Crystal, Symmetry, Case, Method, Remark, Result
CaLaCu4, Immm, -, DFT-r2SCAN, -, Tc assuming an effective Coulomb repulsion μ* of 0.10 0.83 K; Tc assuming an effective Coulomb repulsion μ* of 0.16 0.19 K
CrRu3Ga2, "P4/mmm, tetragonal", -, DFT-r2SCAN, -, volume-normalized absorption cross section of a small nanosphere in water (400–700 nm) 11 μm²/μm³; volume-normalized absorption cross section of a small nanosphere in water (700–1350 nm) 4.7 μm²/μm³
Ag2Mg2AsO6, C2/m, -, DFT-r2SCAN, -, mean-field estimate of the ordering temperature 77 K; Curie–Weiss temperature 77 K; spin-wave bandwidth 280 meV
MgLaAuGe2, "I-4m2, tetragonal", -, DFT-PBEsol, doubtful, unscreened plasma frequency along c 5.341 eV
Li2Th(AsO4)2, "P21/c, monoclinic", -, DFT-r2SCAN, -, G-modulus 34.1 GPa; E-modulus 87.5 GPa; Poisson's ratio ν 0.28; mass density 5.14 g cm⁻³; bulk modulus −V(∂P/∂V) 65.1 GPa; A^U 0.85
ordered AlSb0.5As0.5, "I-42d, tetragonal", -, r2SCAN+rVV10, -, cell volume per atom 25.8 Å^3/atom
CaAcGaO4, I4mm, -, DFT-r2SCAN, -, enthalpy of formation -2.98 eV atom⁻¹
K3RhV2O8, "P-3m1, trigonal", -, DFT-r2SCAN, -, E_hull 8 meV atom⁻¹; E_coh 5.07 eV atom⁻¹; mass density 3.69 g cm⁻³
La4AsSe3, "I4/mmm, tetragonal", -, r2SCAN+rVV10, -, cell volume per atom 28.4 Å^3/atom
KTP-type KGeO(PO4), -, "arsenic-on-germanium substitution (As_{Ge}), site 4a at 0.25 0.75 0.81", r2SCAN with HSE06 band edges, further charges may be stable, ε(1-/1+) − Ev 3.83 eV; Ec − ε(1-/1+) 1.81 eV
ScSF, "Pmmn, orthorhombic", -, HSE06+D3, -, calculated VBM–CBM gap 2.73 eV
I4/mmm VNi3(101) on R-3m KSmS2(10-14), -, -, r2SCAN+rVV10 with HSE06 band edges, this method failed a lab check: a barrier's change between two metals on one substrate; 4f levels left out, n-type barrier height 0.89 eV; p-type barrier height 2.20 eV
GeS2, "P3121, trigonal", "+1.5% biaxial strain in the (0001) plane, other dimensions held", optB88-vdW, -, lowest Γ-point phonon frequency excluding acoustic modes (imaginary reported as negative) 49.14 cm^-1
SrLaZn2Si2, P-3m1, "(10-11) surface, ending in half a plane of La over Zn", DFT-r2SCAN, -, outward displacement of the outermost La atoms relative to the slab centre -0.17 Å
CsAlS2, C2/c, -, DFT-r2SCAN, -, hole self-trapping energy 0.23 eV; depth of the hole polaron level 1.01 eV
I-4 Ni3P(110) on P-3m1 Sb2Te(0001), -, -, r2SCAN+rVV10, -, work per unit area to separate the interface into two free surfaces 1.19 J/m2; shortest interatomic distance across the interface 2.48 Å; work function difference (Ni3P minus Sb2Te) 0.54 eV
La2MnZnN, "P4/mmm, tetragonal", -, DFT-r2SCAN, -, lanthanum 5d density of states at the Fermi energy per eV per lanthanum atom 0.38; lanthanum 4f density of states at the Fermi energy per eV per lanthanum atom 0.062; manganese 3d density of states at the Fermi energy per eV per manganese atom 0.19; zinc 3d density of states at the Fermi energy per eV per zinc atom 0.007; nitrogen 2p density of states at the Fermi energy per eV per nitrogen atom 0.038
PbMn2O6, "P-31m, trigonal", -, r2SCAN+U shifted to the HSE06 gap, -, calculated onset energy in excess of the band gap Eg 0.19 eV; lowest photon energy with direct absorption coefficient α_dir ≥ 10 μm⁻¹ 2.79 eV; direct-transition absorption coefficient α(589 nm) 0.00 per μm; η_max of an ideal 0.5 μm thick solar cell (direct transitions only) 12.8 %
LiCd3PS6, Cc, -, DFT-r2SCAN, -, calculated VBM–CBM gap 2.48 eV
W3Mo2S5Se5, Cm, "sheet, 2 layers", r2SCAN+D3(BJ)-ATM, -, hole conductivity effective mass (directional harmonic mean) 1.202 m0
PdSb2F12, P-1, -, r2SCAN+SOC, "The undoped crystal's own electrons and holes change the coefficient by 10 μV/K or more up to 10¹⁹ per cm³ at 600 K and up to 10²⁰ at 900 K, and the second set's often at heavier doping and lower temperature too. Those values, of which some even have their sign reversed, hang on the gap, and on giving electrons and holes the same relaxation time. r2SCAN usually makes a gap too narrow. HSE06 gives these bands a gap of 2.87 eV; The holes are so heavy that they may hop rather than move in bands, which the calculation assumes", intrinsic electrical conductivity divided by the relaxation time at 600 K 0.0029 ×10¹⁸ per Ω m s; intrinsic electrical conductivity divided by the relaxation time at 900 K 0.052 ×10¹⁸ per Ω m s
GeSb4STe6, "P-3m1, trigonal", -, optB88-vdW, doubtful: the gap is so narrow that the bands may be inverted, CBM effective mass 0.11 m0
Cu2MnBr6, "C2/c, monoclinic", -, r2SCAN+U+rVV10, -, E_hull 75 meV atom⁻¹; mass density 4.85 g cm⁻³
CsTm5Te8, "C2/m, monoclinic", -, DFT-HSE06, 4f levels left out, "calculated minimum direct band gap 1.62 eV; calculated band gap in the presence of spin-orbit coupling 1.15 eV; calculated direct gap Eg,dir with spin-orbit coupling included 1.36 eV"